SrY2S4 [Pnma], F_S center, on the 4c site with fractional coordinates (0.48, 0.25, 0.28); hybrid DFT (HSE06); transition level above valence band (+1/0) 2.73 eV; transition level below conduction band (+1/0) 0.03 eV
SnSe [Fmm2], at 4 GPa; rVV10; lowest optical phonon at the zone centre (negative if imaginary) 39.83 cm⁻¹
C2H8Cl3CuN [C2/c]; r2SCAN+rVV10; net magnetic moment 0.00 μB/atom
CaZnPH [P6_3mc], (11-20)-oriented surface, 9.9-Å-thick slab; DFT (r2SCAN); surface electron affinity 2.75 eV
Cu2FeBr6 [C2/c]; r2SCAN+U+rVV10; magnetisation 0.047 T; spin polarisation at Fermi level -100 %
La2ScInO6 [R-3]; hybrid DFT (HSE06); formation energy -3.11 eV/atom
yttrium aluminium monoclinic (Y4Al2O9), mobile electrons; HSE06+SOC; highest power factor over relaxation time (300 K) 2.8 ×10¹⁰ W/(m K² s); highest power factor over relaxation time (600 K) 7.7 ×10¹⁰ W/(m K² s); highest power factor over relaxation time (900 K) 13 ×10¹⁰ W/(m K² s)
MgTa2S4 [Imm2]; DFT (r2SCAN); largest shear thickness coupling k2 1.2 %; largest clamped film e31f 0.28 C/m²; largest harvesting figure 0.75 GPa
In2SnSe3 [P2_1/m]; DFT (r2SCAN); r2SCAN gap without the coupling 0.57 eV
gallium(III) arsenide (GaAs), Ga_As-C_As pair; hybrid DFT (HSE06); transition level above valence band (-2/-3) 1.08 eV; transition level below conduction band (-2/-3) 0.27 eV
MoFe4 [I4/m]; DFT (r2SCAN); shear modulus 86.7 GPa; Young's modulus 227 GPa; Poisson ratio 0.31; density 8.58 g/cm³; hydrostatic bulk modulus 198 GPa; universal anisotropy index 0.30
Ca6Mg5Ag [Cmmm]; DFT (r2SCAN); interband ε2 (3 eV) 4.9; interband ε2 (5 eV) 2.0
TiNb2RuN4 [P-3m1]; DFT-PBEsol; density of states within about 0.2 eV of the Fermi level 0.593 states/eV per atom; shear modulus (Hill average) 170.1 GPa; Young's modulus (Hill average) 433.6 GPa; elastic constant C11 501.3 GPa; elastic constant C12 216.1 GPa; elastic constant C13 188.9 GPa
Zr2MoCu [P4/mmm]; DFT (r2SCAN); volume 18.0 Å³/atom
Ba4CaBi2O2 [P4/mmm]; HISS+SOC; theoretical band gap 0.16 eV
F-43m InAs(110) on F-43m CdSe(110); r2SCAN+rVV10 (remark: this method missed its lab check); conduction offset (film less substrate) -0.19 eV
C14H12Cl2Cu2N6 [C2/c]; DFT (r2SCAN); r2SCAN gap without the coupling 1.41 eV
In6NP4As [P3m1]; SevenNet-l3i5 (machine-learned potential) (remark: without LO-TO splitting); highest zone-center phonon frequency 462 cm-1
BiIn2GaS6 [P2_1/m], V_Bi center; r2SCAN+rVV10 with HSE06 band edges; transition level above valence band (+3/+2) 0.23 eV; transition level below conduction band (+3/+2) 2.48 eV; transition level above valence band (+2/+1) 0.39 eV; transition level below conduction band (+2/+1) 2.33 eV; transition level above valence band (+1/-1) 1.43 eV; transition level below conduction band (+1/-1) 1.29 eV
Ge4TeSe3 [R3m], F on Te's site, in the growth that favours it most; r2SCAN+rVV10 with HSE06 band edges (remark: further charges may be stable); formation energy with Fermi level at valence band top (charge +1) 0.98 eV; formation energy with Fermi level at valence band top (charge -1) 1.66 eV
PbTcO4Cl [C2/m]; r2SCAN+rVV10 shifted to the HSE06 gap; onset of direct absorption at 1 per μm 3.22 eV; theoretical onset above band gap 0.14 eV; onset of direct absorption at 10 per μm 3.38 eV; direct absorption at 589 nm 0.00 per μm; efficiency of an ideal solar cell 0.5 μm thick by direct absorption 2.6 %
Sc3NiSi2 [Pnma]; DFT (r2SCAN); bulk modulus 97 GPa
HfTiNi2Si8 [P1], neutral V_Si center (site 1 of 8), 36-atom supercell, referenced to the pure elements; DFT-PBEsol (remark: doubtful: a label or description may not fit the structure that was computed); formation energy 1.07 eV
HfTaV4 [F-43m]; DFT-PBEsol; lowest optical phonon at the zone centre (negative if imaginary) 140.1 cm⁻¹
Cs8OCl3F3 [R-3m]; r2SCAN+rVV10; formation energy -2.31 eV/atom
Mo2Se3S [P3m1], F on S's site; r2SCAN+rVV10 with HSE06 band edges; zero phonon line (electron capture at charge +1) 0.70 eV; relaxation energy (electron capture at charge +1) 0.25 eV; mean phonon energy (electron capture at charge +1) 16 meV; lower bound on the Huang Rhys factor (electron capture at charge +1) 15.5; classical barrier to nonradiative capture (electron capture at charge +1) 0.21 eV; emission peak if radiative (electron capture at charge +1) 0.45 eV
RbMgH2F [P4/mmm]; DFT (r2SCAN); energy above hull 25 meV/atom; cohesive energy 2.98 eV/atom; density 3.19 g/cm³
I41/amd Sn(110) on Fm-3m Rh(110), fit 2; r2SCAN+rVV10; work of separation 3.93 J/m²; shortest distance across 2.58 Å; contact potential -0.0330 eV
Al3GaGeSb2Te [Cm]; hybrid DFT (HSE06); highest zone-centre vibration of the computed cell 361.0 cm⁻¹; energy of mixing from Ga4GeSb2Te and Al4GeSb2Te in the I-42m structure 0.954 meV/atom
Ba2V3O9 [P2_1]; hybrid DFT (HSE06); theoretical band gap 3.29 eV
KNbS2 [P6_3/mmc], Br_S center; hybrid DFT (HSE06); transition level above valence band (+1/0) 0.84 eV; transition level below conduction band (+1/0) 0.44 eV
Tl2Ba2CaCu2O8 [I4/mmm]; r2SCAN+U; energy above hull 2 meV/atom; density 7.28 g/cm³; formation energy with spin-orbit coupling -1.764 eV/atom; vs experimental value: density = 7.46 g/cm³ (2212, theoretical density of ideal crystal)